HISS gives WFe3 (Pm-3m) (remark: another spin order may be lower) a magnetic moment per formula unit of 10.77 μB.

DFT (PBEsol) gives Ni2PuSi2 (I4/mmm) a magnetic moment per formula unit of 0.00 μB.

r2SCAN meta-GGA gives CaAl2Se4 (P4/nbm) a magnetic moment per formula unit of 0.00 μB.

r2SCAN+U gives scheelite LuLiF4 a magnetic moment per formula unit of 0.00 μB.

DFT (PBEsol) gives RhTlK2F6 (Pc) a magnetic moment per formula unit of 0.00 μB.

r2SCAN meta-GGA gives PtCoFe10 (P-1) (remark: another spin order may be lower) a magnetic moment per formula unit of 29.60 μB.

r2SCAN meta-GGA predicts that C6H6Cl6FeO9Ru2 (P-1) has a magnetic moment per formula unit of 4.00 μB.

HSE06 hybrid DFT gives CsRbNiI5 (Imm2) (remark: another spin order may be lower) a magnetic moment per formula unit of 1.00 μB.

r2SCAN+rVV10 predicts that Cs2Rb3Na2Ag8V5O20 (C2) has a magnetic moment per formula unit of 0.00 μB.

PBE+U predicts that TiFeTlO4 (Pnma) has a magnetic moment per formula unit of 0.00 μB.

r2SCAN meta-GGA gives HfCs2Te3O12 (R-3m) a magnetic moment per formula unit of 0.00 μB.

r2SCAN meta-GGA predicts that TaTiS4 (P2/m) has a magnetic moment per formula unit of 0.00 μB.